First-principles data

r2SCAN meta-GGA gives Mg2Hg (Pnma) a hyperbolic bandwidth of 0.00 eV and an absorptive part ε_2 of the interband dielectric function averaged from 800 to 2500 nm of 51. r2SCAN meta-GGA gives Sr2Sn (Pnma) an average phonon frequency of the Sr atoms of 93 1/cm and an average phonon frequency of the Sn atoms of 87 1/cm. r2SCAN with HSE06 band edges gives the Al_i defect in Ca3Al2P4 (C2/c) (defect formation energy minimized over growth conditions) a midgap formation energy of 2.25 eV. Experimentally, PrCrO3 (Pnma) has an ordered moment of 2.46 μB (for Cr, 4.2 K). HSE06 hybrid DFT gives perovskite praseodymium chromite (remark: 4f moments left out) a largest magnitude of the magnetisation integrated over one Cr-centred atomic sphere of 2.41 μ_B. r2SCAN meta-GGA gives Si(111)/SiO2 interface with interstitial Na, abrupt model (impurity sheet density 1.95×10¹⁴ cm⁻²) (remark: includes band bending; a lone dopant may differ; an idealized interface; this method failed its lab check) an upward shift of the SiO2 band edges relative to silicon caused by the dopant of -2.34 eV. r2SCAN meta-GGA predicts that Sc5Sn3Se (P63/mcm) has a ρλ along the worst axis of 41.1 ×10⁻¹⁶ Ω m². r2SCAN+rVV10 gives C5H4N2O2 (P21/m) (pressure: 1 GPa) a calculated smallest direct gap of 3.038 eV. HSE06 hybrid DFT gives RbFeZrS3 (Cmcm) a calculated single-spin-channel band gap of 1.78 eV.